Simulation summary

HfNiSi3Ti (space group Pm, #6) by PBEsol+DMFT -> electronic heat capacity coefficient 12.372 mJ/(mol K²)
PtSrTi (space group P4/nmm, #129) by PBEsol+DMFT -> electronic heat capacity coefficient 7.140 mJ/(mol K²)
F6Na2U (space group Immm, #71) by r2SCAN+U -> vibrational entropy at 50 K 21.6 J/(mol K), vibrational entropy at 100 K 73.8 J/(mol K), vibrational entropy at 200 K 173.7 J/(mol K), vibrational entropy at 298 K 249.3 J/(mol K), vibrational entropy at 600 K 396.0 J/(mol K), vibrational entropy at 1000 K 508.5 J/(mol K)
Al3Co3Cu (space group Cm, #8) by PBEsol+DMFT -> electronic heat capacity coefficient 56.798 mJ/(mol K²)
Ca5Pt2Ag2 (space group Cmce) by r²SCAN -> distance to the convex hull 37 meV atom⁻¹, crystal binding energy relative to isolated atoms 3.66 eV atom⁻¹, total density of states (TDOS) at EF 0.50 per eV per atom, bare electronic specific heat coefficient γ 10.53 mJ/(mol K²), density ρ 5.75 g/cc, formation energy per atom including spin-orbit coupling -0.580 eV atom⁻¹
Zn7Zr (space group P4/mmm, #123) by r²SCAN -> distance to the convex hull 88 meV atom⁻¹, crystal binding energy relative to isolated atoms 2.13 eV atom⁻¹, total density of states (TDOS) at EF 0.28 per eV per atom, bare electronic specific heat coefficient γ 5.28 mJ/(mol K²), density ρ 7.50 g/cc
Heusler MnPd2Sb (space group Fm-3m, #225) by r²SCAN -> distance to the convex hull 40 meV atom⁻¹, crystal binding energy relative to isolated atoms 3.94 eV atom⁻¹, total density of states (TDOS) at EF 0.32 per eV per atom, bare electronic specific heat coefficient γ 3.08 mJ/(mol K²), density ρ 9.69 g/cc, formation energy per atom including spin-orbit coupling -0.438 eV atom⁻¹
B2 TiOs (space group Pm-3m) by r²SCAN -> distance to the convex hull 0.0 meV atom⁻¹, crystal binding energy relative to isolated atoms 7.21 eV atom⁻¹, total density of states (TDOS) at EF 0.16 per eV per atom, bare electronic specific heat coefficient γ 0.78 mJ/(mol K²), density ρ 13.52 g/cc, formation energy per atom including spin-orbit coupling -0.796 eV atom⁻¹